Simulation summary

Within PET-OMat-S (machine-learned potential), Al2SbAs (#115) (1 + 1 superlattice) is found to have an average volume per atom of 26.8 Å^3/atom.
K3ZrSe3 (#12) was studied in r²SCAN+rVV10, where its EFG Vzz (Zr) equals -9.06 ×10²¹ V/m², its zirconium electric field gradient (EFG) asymmetry parameter equals 0.67, its magnitude of the Zr quadrupole coupling constant equals 38.6 MHz and its highest Zr NQR frequency equals 10.8 MHz.
The (110) surface of GaTaO4 (I41md) (11.6 Å film) was studied in HSE06 hybrid DFT, where its surface ionization potential (IP) equals 9.18 eV.
Within r²SCAN+rVV10, Ba3TlBr (#11) is found to have a shear modulus of 8.5 GPa, an elastic modulus (E) of 21.6 GPa, a Poisson ratio of 0.28, a ρ of 5.32 g/cm³, a B of 15.0 GPa and a universal anisotropy index (5G_V/GR + KV/KR − 6) of 2.4.
Within r2SCAN meta-GGA, Y4Mg3 (P6/mmm) is found to have a resistivity–mean free path product along the worst axis of 15.9 ×10⁻¹⁶ Ω m².
Within r²SCAN shifted to the HSE06 gap, Eu(OH)Cl (#186) is found to have a refractive index in the long-wavelength limit of 1.80, an ε∞ of 3.23, a RI at 589 nm of 1.87, a zero-frequency electronic birefringence Δn(0) of 0.035, a birefringence (λ = 589 nm) of 0.054 and an E_onset (direct absorption, α = 1/μm) of 3.19 eV.
Within r2SCAN meta-GGA, Li2Ba6NF11 (P-3m1) is found to have an average volume per atom of 19.2 Å^3/atom.
Within r²SCAN with HSE06 band edges, N on S's site in FePS (P21/c) is found to have a no. of unpaired electrons for defect charge +1 of 2, a no. of unpaired electrons for defect charge 0 of 1 and a no. of unpaired electrons for defect charge -1 of 0.00.
Within SevenNet-l3i5 (machine-learned potential), WO3 (Pm-3m) (+1.2% biaxial strain in the (111) plane) is found to have a lowest ω_opt(Γ) (< 0 if imaginary) of -131.5 cm⁻¹.
Within r²SCAN+U, KNaMoF6 (#163) is found to have a closest Mo–F contact distance of 1.97 angstrom, a closest Na–F contact distance of 2.30 angstrom and a closest K–F contact distance of 2.66 angstrom.
Within r²SCAN+rVV10, SiCl3F (#62) is found to have an EFG Vzz (Si) of -0.28 ×10²¹ V/m², a silicon electric field gradient (EFG) asymmetry parameter of 0.05, an EFG Vzz (F) of 11.2 ×10²¹ V/m² and a fluorine electric field gradient (EFG) asymmetry parameter of 0.04.
Within r²SCAN+rVV10, Fm-3m ZrN(100) on F-43m TmNiSb(100) is found to have a shortest interfacial contact distance of 1.92 angstrom and an interface dipole (ID) of -1.28 eV.